## YLaS2F2 in P4mm, no. 99
DFT (r2SCAN) results
average net Bader charge per La atom: 2.07 e
average net Bader charge per Y atom: 2.19 e
average net Bader charge per S atom: -1.29 e
average net Bader charge per F atom: -0.84 e

## PbDy2N in P6_3/mmc, no. 194
DFT (r2SCAN) results
resistivity ρ at 300 K: 26.3 μΩ·cm

## C10H18N2O7(0 1 0) surface in Pc, no. 7, terminated by H (out of CHO) over O (out of CO), HO (out of H2O), H (out of H2O), CH, C (out of CO), CO (out of CHO) and C, from the bulk band edges
hybrid DFT (HSE06) results
VBM depth below vacuum: 7.79 eV

## Zn2CaCl6 in P-31m, no. 162
DFT (r2SCAN) results
net magnetic moment μ: 0.00 μB per atom

## Ge5Sn in Imm2, no. 44
PET-OMat-S (machine-learned potential) results
lattice thermal conductivity (κxx + κyy + κzz)/3 at room temperature: 20.51 W m⁻¹ K⁻¹
average κL at room temperature (isotopically pure): 22.09 W m⁻¹ K⁻¹

## BiSn4Se5 in I4, 119Sn Mössbauer spectrum
r²SCAN+rVV10 results
chemical isomer shift of tin relative to SnO2 or CaSnO3: 3.62 mm/s
Sn quadrupole splitting: 0.27 mm/s
EFG Vzz (Sn): -3.26 ×10²¹ V/m²
quadrupole asymmetry parameter for tin: 0.19

## Hf4BSe5 in C2/m, no. 12
DFT (r2SCAN) results
ρλ figure of merit along the worst transport axis: 62.3 ×10⁻¹⁶ Ω m²

## Er2CTe in R-3m, temperature: 300
Boltzmann equation in r²SCAN+rVV10 results
mean relative phonon linewidth at room temperature (BTE, r2SCAN): 1.81 %
off-diagonal fraction κOD/κL at room temperature (BTE, r2SCAN): 1.32 %

## Be3Pt4Nb in P4/mmm, no. 123
DFT (r2SCAN) results
quadrupole asymmetry parameter for niobium: 0.00

## Ga2CuMg3Gd3 in P-62m, no. 189
DFT (r2SCAN) results
calculated energy gap: 0.00 eV

## GaAu2Mg2 in Immm, no. 71, biaxially strained by +2% in the (010) plane
DFT-PBEsol results
volume: 19.0 Å^3/atom

## YSc4Mg15 in P4/mmm
DFT (r2SCAN) results
occupation n_4d per Y atom: 3.0
Y 4d-band center vs. EF (occupied states): -1.01 eV
occupation n_3d per Sc atom: 2.3
Sc 3d-band center vs. EF (occupied states): -0.81 eV